Calculated properties

| crystal | space group | method | G [GPa] | Young's modulus of elasticity [GPa] |
|---|---|---|---|---|
| SrHfSe3 | Cmcm | r2SCAN+rVV10 | 38 | 96 |